Stillinger-Weber (force field) gives trigonal ZnS (zinc sulfide) (P3m1) a unit-cell volume of 395.0 Å³ and a number of formula units Z of 10.

PW91 predicts that tetragonal VTi2GeSi5 (I4mm) has a unit-cell volume of 256.2 Å³, a number of formula units Z of 2 and a volume per atom of 14.24 Å³.

HSE06 predicts that triclinic AgAuIn2Te8 (silver gold indium telluride) (P-1) has a unit-cell volume of 370.2 Å³ and a number of formula units Z of 1.

r²SCAN+rVV10 predicts that orthorhombic CsGeBr3 (P212121) has a unit-cell volume of 701.0 Å³ and a number of atoms in the cell of 20.

PBEsol gives PbBeS2 (R-3m) a unit-cell volume (hexagonal axes, 12 atoms) of 216.7 Å³ and a volume per atom of 18.06 Å³.

r2SCAN gives FeCo (Cmmm) a unit-cell volume (12 atoms) of 136.4 Å³.

r²SCAN+D3(BJ)-ATM predicts that monoclinic Ca3ZnO4 (calcium zinc oxide) (Pm) has a unit-cell volume of 120.3 Å³ and a number of atoms in the cell of 8.

LDA predicts that monoclinic Sc2STe2 (Cm) has a unit-cell volume (Z = 4) of 496.2 Å³.

r²SCAN+rVV10 gives ReS2Br8 (C2/m) a unit-cell volume (22 atoms) of 625.7 Å³.

PET-OMAD-S (machine-learned potential) gives Ti4VGe3 (I4/mcm) a unit-cell volume (32 atoms) of 478.8 Å³.

PBEsol gives orthorhombic AlWTiHf2N5 (Imm2) a unit-cell volume of 202.3 Å³ and a number of formula units Z of 2.

PBEsol predicts that cubic PtPd6Ag intermetallic (Fm-3m) has a unit-cell volume (32 atoms) of 473.6 Å³.

HSE06 predicts that hexagonal Ti2Sn intermetallic (P63/mmc) has a unit-cell volume (6 atoms) of 107.5 Å³ and a volume per atom of 17.92 Å³.

optB86b-vdW gives sodium beta-alumina (NaAl11O17) a unit-cell volume of 622.9 Å³ and a number of atoms in the cell of 58.

rigid-ion Morse (force field) gives rhombohedral MgZrO3 (magnesium zirconium oxide) (R3c) a unit-cell volume (hexagonal axes, Z = 6) of 352.1 Å³ and a volume per atom of 11.74 Å³.

r2SCAN predicts that tetragonal ordered Nb2W0.5Mo2.5 (P4/mmm) has a unit-cell volume (10 atoms) of 165.0 Å³ and a volume per atom of 16.50 Å³.

HSE06 predicts that Ir5Cd (P4/mmm) has a unit-cell volume of 88.83 Å³, a number of atoms in the cell of 6 and a volume per atom of 14.80 Å³.

PBEsol gives cubic perovskite YAlO3 a unit-cell volume (Z = 1) of 49.65 Å³.

r2SCAN gives Fe5Pd7 (C2/m) a unit-cell volume of 335.8 Å³ and a number of atoms in the cell of 24.

PBEsol gives tetragonal Mg2Ti2Ir2InAl (P-4m2) a unit-cell volume of 124.6 Å³, a number of formula units Z of 1 and a volume per atom of 15.58 Å³.

r²SCAN+rVV10 gives hexagonal MnNb7Se14 (manganese niobium selenide) (P-6) a unit-cell volume (Z = 1) of 503.6 Å³.

r2SCAN gives ilmenite CdTiO3 (R-3) a unit-cell volume (hexagonal axes) of 354.6 Å³, a number of formula units Z of 6 and a volume per atom of 11.82 Å³.

r2SCAN gives orthorhombic LuThPt2 intermetallic (Pmmn) a unit-cell volume of 182.1 Å³, a number of atoms in the cell of 8 and a volume per atom of 22.76 Å³.

r²SCAN+rVV10 predicts that SrCaBi6 (Fm-3m) has a unit-cell volume of 987.8 Å³ and a number of formula units Z of 4.

r²SCAN+rVV10 gives Ca2AsI (R-3m) a unit-cell volume (hexagonal axes) of 365.0 Å³ and a number of atoms in the cell of 12.

r²SCAN+U gives monoclinic Ba3Fe10SnO20 (barium iron tin oxide) (C2/m) a unit-cell volume of 962.2 Å³ and a number of atoms in the cell of 68.

MACE-MPA-0 (machine-learned potential) predicts that cubic Na3Bi has a unit-cell volume (Z = 4) of 454.2 Å³.

LDA predicts that Hf2CuNi (Amm2) has a unit-cell volume (Z = 2) of 124.7 Å³.

vdW-DF3-opt2 predicts that Hf4RhIn (P4/mmm) has a unit-cell volume (Z = 1) of 120.4 Å³.

r2SCAN predicts that hexagonal Co5Pt intermetallic (P-62m) has a unit-cell volume of 69.30 Å³ and a number of formula units Z of 1.

r2SCAN predicts that hexagonal IrGa3 intermetallic (P63/mmc) has a unit-cell volume of 126.9 Å³, a number of formula units Z of 2 and a volume per atom of 15.86 Å³.

PBE predicts that rhombohedral ordered Mg0.8Cd0.2Se (R3m) has a unit-cell volume (hexagonal axes) of 824.2 Å³ and a number of atoms in the cell of 30.